Simulation summary

Sr2Pt3AuSn4 in P-4m2 by r2SCAN -> σ_abs/V for a small spherical nanoparticle in water at λ = 400–700 nm 30 μm²/μm³, σ_abs/V for a small spherical nanoparticle in water at λ = 700–1350 nm 5.6 μm²/μm³
pavonite (AgBi3S5) by r²SCAN shifted to the HSE06 gap + spin-orbit coupling -> refractive index approximately perpendicular to (001) at a wavelength of 589 nm 4.00, n(589 nm) at 9° from the a axis 4.43, n (E ∥ b, λ = 589 nm) 4.99